Computed values

* orthorhombic SnCr2TeO8 (Cmmm): r2SCAN+U total magnetic moment per formula unit 0.00 Bohr magnetons
* Ni15O14 (C2/m): DFT (r2SCAN) magnetic moment 0.00 μB/formula unit
* monoclinic TcK2Br4Cl2 (C2/m): r2SCAN+rVV10 net moment per formula unit 0.00 μB
* rhombohedral SnLi8Si (R3m): DFT (r2SCAN) magnetic moment 0.5 μB/formula unit
* orthorhombic Sn2Co2Ni (Pmma): DFT (PBEsol) (remark: another spin order may be lower) net moment per formula unit 0.64 μB
* monoclinic Tl2RbSbF6 (Cm): r2SCAN+rVV10 net moment per formula unit 0.00 μB
* tetragonal AlFe7 (I4/mmm): r2SCAN+rVV10 magnetic moment 17.5 μB per formula unit
* cubic Fe2Y (Fd-3m): vdW-DF2 magnetic moment 3.65 μB/formula unit
* tetragonal GaTh2As (P4/mmm): DFT (r2SCAN) total spin moment 0.00 μB per formula unit
* tetragonal Ir5W4V (P4/mmm): DFT (r2SCAN) net magnetic moment 0.00 μB/formula unit
* tetragonal vanadyl molybdate (P4/n): DFT (r2SCAN) (remark: in its own antiferromagnetic order) net moment 0.00 μB/formula unit
* trigonal Bi2Ge2Te2Se3 (P-3m1): r2SCAN+D4 total spin moment per formula unit 0.00 μB
* orthorhombic Co2FeMnAs2 (Pmc2_1): DFT (PBEsol) (remark: another spin order may be lower) magnetic moment per formula unit 5.25 μB
* orthorhombic FeBi3O6 (Cmc2_1): r2SCAN+U total spin moment per formula unit 0.00 μB
* tetragonal Gd3O2F4 (I4/mmm): DFT (r2SCAN) (remark: another spin order may be lower) net moment per formula unit 21.71 μB
* rhombohedral Ti5In2N3 (R-3m): DFT (r2SCAN) total spin moment 0.00 μB/formula unit
* Bi2O2(TeO3) (Cm): r2SCAN+rVV10 magnetic moment per formula unit 0.00 μB
* orthorhombic AuCa2N (Cmcm): DFT (r2SCAN) magnetic moment per formula unit 0.00 μB
* tetragonal CuPt (P4/mmm): DFT (r2SCAN) magnetic moment per formula unit 0.00 μB
* monoclinic Sc2Mg3O6 (C2/m): hybrid DFT (HSE06) magnetic moment 0.00 μB/formula unit
* cubic MnIrZrMg (F-43m): r2SCAN+SOC (remark: another spin order may be lower) net moment 4.00 μB/formula unit
* monoclinic Rh5Ni5Co2 (C2/m): DFT (r2SCAN) total spin moment per formula unit 12.77 μB
* rhombohedral lanthanum ferrite (R-3c): PBEsol+SOC (remark: other calculations of this phase find no net moment) total magnetic moment per formula unit 2.92 Bohr magnetons
* cubic Gd3MgO (Pm-3m): hybrid DFT (HSE06) (remark: not the ground state) total spin moment per formula unit 22.06 μB